Formula, Symmetry, System, Functional, Surface energy γ [J/m^2]
As1 Bi3 S3 Te3, Cm, (010) slab, r²SCAN+rVV10, 0.44